First-principles data

At the DFT-r2SCAN level, As1 P4 S3 Y8 (#166) shows an interband ε2 (0.5 eV) of 2.6, an interband ε2 (0.75 eV) of 0.87, an interband ε2 (1 eV) of 0.66, an interband ε2 (1.25 eV) of 0.64, an interband ε2 (1.5 eV) of 0.56 and an interband ε2 (2 eV) of 2.0.
At the DFT-r2SCAN level, LuNiH4 (Cmcm) shows an interband ε2 (3 eV) of 6.4 and an interband ε2 (5 eV) of 4.8.
According to DFT-r2SCAN, Hf1 Ru2 Si1 (#123) has an interband ε2 (0.5 eV) of 6.9, an interband ε2 (0.75 eV) of 31, an interband ε2 (1 eV) of 28, an interband ε2 (1.25 eV) of 21, an interband ε2 (1.5 eV) of 19 and an interband ε2 (2 eV) of 16.
According to DFT-r2SCAN, MoNi2Pd (Pmmm) has an interband ε2 (3 eV) of 22 and an interband ε2 (5 eV) of 7.2.
At the DFT-r2SCAN level, Ga2 Hf1 Nb1 (#38) shows an interband ε2 (3 eV) of 13 and an interband ε2 (5 eV) of 10.
According to DFT-r2SCAN, Cu2 Dy1 Ge2 (#139) has an interband ε2 (0.5 eV) of 24, an interband ε2 (0.75 eV) of 23, an interband ε2 (1 eV) of 28, an interband ε2 (1.25 eV) of 27, an interband ε2 (1.5 eV) of 28 and an interband ε2 (2 eV) of 15.
At the DFT-r2SCAN level, Ga1 Mg5 (#187) shows an interband ε2 (0.5 eV) of 140, an interband ε2 (0.75 eV) of 114, an interband ε2 (1 eV) of 69, an interband ε2 (1.25 eV) of 50, an interband ε2 (1.5 eV) of 30 and an interband ε2 (2 eV) of 12.
According to DFT-r2SCAN, Al1 Pd6 Sb2 (#189) has an interband ε2 (3 eV) of 11 and an interband ε2 (5 eV) of 7.0.